Calculated properties

Task: estimate the PBEsol result for Ba<sub>3</sub>HfSn<sub>2</sub>O<sub>9</sub> (space group Cmmm, #65).
Answer: volume of the conventional unit cell (Z = 2) 425.9 Å³